Calculated properties

Fe6AsP2 [P-6, hexagonal]
functional: PBE
remark: another spin order may be lower
total magnetic moment: 9.18 μB/formula unit